Computed values

GGA-PBE predicts that hafnium vanadium tungsten arsenide (Hf3V6W4As) [#194] has a magnetic moment of 0.00 μB/formula unit.
GGA-PBEsol predicts that cobalt gallium nitride (Co3GaN) [#221] has a magnetic moment of 2.36 μB/formula unit.
EV93 gives calcium iron oxide (CaFe3O4) [#221] (remark: another spin order may be lower) a magnetic moment of 12.0 μB/formula unit.
r²SCAN predicts that cesium nickel phosphide (CsNi2P2) [#139] has a magnetic moment of 0.00 μB/formula unit.
r²SCAN+rVV10 predicts that Cs2Rb2Te3S3 [#1] has a magnetic moment of 0.00 μB/formula unit.
r²SCAN+U predicts that CaMnAl2O6 [P21/c] has a magnetic moment of 0.00 μB/formula unit.
DSH gives ZnMnO3 [R-3] a magnetic moment of 3.0 μB/formula unit.
r²SCAN predicts that vanadium oxide (V6O7) [#148] has a magnetic moment of 0.00 μB/formula unit.
r²SCAN predicts that CrFePt2 intermetallic [#119] has a magnetic moment of 0.21 μB/formula unit.
LDA+U predicts that MnSeF [P3m1] has a magnetic moment of 4.07 μB/formula unit.
r²SCAN+rVV10 gives Li4MgIn2GeTe4Se4 [P-42m] a magnetic moment of 0.00 μB/formula unit.
r²SCAN+rVV10 gives Y2SiCl2 [P-3m1] a magnetic moment of 0.00 μB/formula unit.
r²SCAN+U gives indium vanadium oxide (In3VO6) [#148] a magnetic moment of 2.0 μB/formula unit.
GGA-PBEsol gives VNbSe4 [P21/c] (remark: another spin order may be lower) a magnetic moment of 1.57 μB/formula unit.
GGA-PBE predicts that CuPt-ordered Ga2SbAs [#160] has a magnetic moment of 0.00 μB/formula unit.
r²SCAN predicts that YMo5 [P6/mmm] has a magnetic moment of 0.00 μB/formula unit.